First-principles data

Task: estimate the DD-RSH-CAM with spin-orbit coupling result for KCdGeAs2 (space group P-1).
Answer: calculated band gap 1.47 eV

Task: estimate the the Bethe-Salpeter equation (on r2SCAN's bands) result for KAgC2O5 (space group P1).
Answer: Bethe-Salpeter binding energy Eb of the first singlet exciton 1.603 eV, energy of the first non-dark singlet exciton relative to the lowest singlet 0.000 meV and ΔEST 352.9 meV

Q: What does r2SCAN+rVV10 give for cristobalite-type boron orthophosphate (space group I-4)?
A: The magnetization M is 0.00 μB per atom.

Task: estimate the r²SCAN result for Mg(BF4)I (space group P42/mbc).
Answer: calculated density 3.26 g/cm3, energy relative to the most stable decomposition products 35 meV/atom and cohesive energy 4.62 eV per atom

Q: What does r2SCAN+rVV10 give for Hf3TeSe2S3 (space group Cm)?
A: The magnetization M is 0.00 μB per atom.

Q: What does LDA give for SnGeSeTe (space group Pm)?
A: The ΔEf is -0.21 eV per atom.

Task: estimate the G0W0 with spin-orbit coupling result for K2IrTlH6 (space group Fm-3m).
Answer: calculated band gap 2.71 eV

Task: estimate the r2SCAN+rVV10 result for NaLi4BaSb3 (space group P4/mmm).
Answer: ΔEf -0.82 eV per atom

Task: estimate the GGA-PBEsol result for HfTaC (space group R3m).
Answer: elastic modulus C13 121.1 GPa, elastic modulus C33 336.4 GPa, elastic modulus C44 23.91 GPa, direction-averaged Drude plasma frequency 4.776 eV, ab-plane unscreened plasma frequency 4.408 eV and bare c-axis plasma frequency ωp,c 5.437 eV

Task: estimate the LDA result for vanadium aluminium carbide MAX phase (space group P63/mmc) (at 6 GPa).
Answer: calculated band gap 0.00 eV
Experimentally, V2AlC (MAX phase, P63/mmc) at ambient pressure has a band gap of 0 eV (a metal, no gap).

Q: What does r²SCAN give for NiOsO4 (space group Cmmm)?
A: The calculated density is 8.51 g/cm3, the energy relative to the most stable decomposition products is -36 meV/atom, the cohesive energy is 5.19 eV per atom and the density of states at the Fermi level is 0.29 per eV per atom.

Task: estimate the RPBE result for fcc iridium (space group Fm-3m) (+1.8% shear strain between [001] and [110]).
Answer: calculated band gap 0.00 eV
As measured, unstrained Ir (fcc, Fm-3m) has a band gap of 0 eV (a metal, no gap).

Q: What does GGA-PBEsol give for CdZnTe2 (space group P-4m2)?
A: The Debye characteristic temperature from elastic data is 187.3 K.

Q: What does r²SCAN give for KLi2Hg3 (space group P6/mmm)?
A: The ΔEf is -0.27 eV per atom.

Task: estimate the HSEsol result for RbLiAl2Se4 (space group Cc).
Answer: energy relative to the most stable decomposition products 47 meV/atom

Task: estimate the r²SCAN result for TcMnAl2 (space group Fm-3m).
Answer: atomic volume 13.8 Å³ per atom